Simulation summary

| compound | space group | system | method | remark | result |
|---|---|---|---|---|---|
| HfCuSi2 | P4/nmm | -1.2% biaxial strain in the (001) plane | DFT-r2SCAN | - | N(E) within ~0.2 eV of EF 0.350 states/eV per atom; energy difference ΔE with respect to the unstrained lattice 3.340 meV atom⁻¹; average in-plane normal stress (+ tensile, − compressive) -3.184 GPa |
| intermetallic Nb4V2Mo3 | P-3m1 | - | r²SCAN+D3(BJ)-ATM+SOC | - | N(E) within ~0.2 eV of EF 1.028 states/eV per atom |
| MgHfAu2 | Fm-3m | - | DFT-HSE06 | - | N(E) within ~0.2 eV of EF 0.401 states/eV per atom; mean Fermi velocity ⟨vF⟩ 7.875 10⁵ m/s |
| intermetallic VNi5Cu2 | I4/mmm | - | WC | - | N(E) within ~0.2 eV of EF 0.727 states/eV per atom |
| hcp Al | P63/mmc | uniaxial strain ε = -0.8% along [0001] | DFT-PBEsol | - | N(E) within ~0.2 eV of EF 0.409 states/eV per atom; mean Fermi velocity ⟨vF⟩ 15.03 10⁵ m/s; energy difference ΔE with respect to the unstrained lattice 0.371 meV atom⁻¹; axial stress under uniaxial loading (tensile positive) -1.109 GPa |
| HfMoPt4 | Pmmm | - | DFT-PBEsol | - | N(E) within ~0.2 eV of EF 0.565 states/eV per atom |
| calcium lead bismuth oxide (Ca2PbBiO6) | R3 | - | MVS | - | N(E) within ~0.2 eV of EF 0.188 states/eV per atom |
| intermetallic NbMoPd | P4/nmm | - | optB88-vdW | - | N(E) within ~0.2 eV of EF 0.747 states/eV per atom |
| lead titanium niobium oxide (Pb2TiNbO6) | P4/mmm | (001)-plane biaxial strain: +1% | r²SCAN+rVV10+SOC | - | N(E) within ~0.2 eV of EF 0.294 states/eV per atom; energy difference ΔE with respect to the unstrained lattice 2.972 meV atom⁻¹; average in-plane normal stress (+ tensile, − compressive) 3.569 GPa |
| FeCo2Ga | Fm-3m | at 6 GPa | DFT-r2SCAN | - | N(E) within ~0.2 eV of EF 0.329 states/eV per atom; mean Fermi velocity ⟨vF⟩ 5.580 10⁵ m/s; spin polarisation in the vicinity of the Fermi level 10.87 %; G_Hill 117.0 GPa; Young's modulus E in the Hill approximation 300.5 GPa; single-crystal elastic constant C11 322.2 GPa |
| titanium phosphide (Ti2P) | P-62m | - | WC | - | N(E) within ~0.2 eV of EF 1.062 states/eV per atom |
| intermetallic MgNiCuZn | F-43m | at 5 GPa | TM | - | N(E) within ~0.2 eV of EF 0.403 states/eV per atom; mean Fermi velocity ⟨vF⟩ 7.961 10⁵ m/s |
| hafnium tantalum tin telluride (HfTaSnTe6) | P3m1 | uniaxial strain ε = +3% along [11-20] | HSE06+D3(BJ) | - | N(E) within ~0.2 eV of EF 0.251 states/eV per atom |
| Fe4PtPd3 | P4/mmm | on the lattice of Fe4CoPd3 | HISS | - | N(E) within ~0.2 eV of EF 0.258 states/eV per atom; spin polarisation in the vicinity of the Fermi level -32.64 %; maximum local spin moment 3.470 μB |
| intermetallic Cu2Al | I4/mmm | - | vdW-DF3-opt2 | - | N(E) within ~0.2 eV of EF 0.252 states/eV per atom; mean Fermi velocity ⟨vF⟩ 10.01 10⁵ m/s |
| UWN4 | P4/mmm | +1.5% biaxial strain in the (001) plane | LDA+SOC | - | N(E) within ~0.2 eV of EF 0.513 states/eV per atom |
| intermetallic Ti2Ni | I4/mmm | (001)-plane biaxial strain: +1.2% | rMS-RPBEl | - | N(E) within ~0.2 eV of EF 0.729 states/eV per atom; mean Fermi velocity ⟨vF⟩ 3.631 10⁵ m/s; energy difference ΔE with respect to the unstrained lattice 1.479 meV atom⁻¹; average in-plane normal stress (+ tensile, − compressive) 2.011 GPa |
| Zr6B2CS3 (100) | C2/m | 22.5 Å slab | r²SCAN+SOC | - | N(E) within ~0.2 eV of EF 0.308 states/eV per atom |
| Mg4PdCu3 | P4/mmm | - | DFT-r2SCAN | - | N(E) within ~0.2 eV of EF 0.299 states/eV per atom; G_Hill 45.38 GPa; Young's modulus E in the Hill approximation 115.1 GPa; single-crystal elastic constant C11 160.1 GPa; single-crystal elastic constant C12 21.85 GPa; single-crystal elastic constant C13 66.46 GPa |
| cobalt germanide (Co3Ge2) | R-3m | - | DFT-PBEsol | - | N(E) within ~0.2 eV of EF 1.065 states/eV per atom; spin polarisation in the vicinity of the Fermi level -39.92 %; maximum local spin moment 0.302 μB |
| molybdenum phosphide (MoP2) | C2/m | uniaxial strain ε = +1.2% along [001] | rev-vdW-DF2 | - | N(E) within ~0.2 eV of EF 0.234 states/eV per atom |
| TiPt2SSe5 | P3m1 | +3% equibiaxial strain in (0001), other strain components zero | DFT (LDA) | doubtful: the average over energy may be far from the value at the Fermi level itself, and can even change the other way | N(E) within ~0.2 eV of EF 0.256 states/eV per atom |
| V3Ni | Pm-3n | - | MS-B86bl | - | N(E) within ~0.2 eV of EF 1.391 states/eV per atom |
| scandium copper silicide (Sc3Cu2Si4) | C2/m | - | DFT-PBEsol | - | N(E) within ~0.2 eV of EF 0.293 states/eV per atom |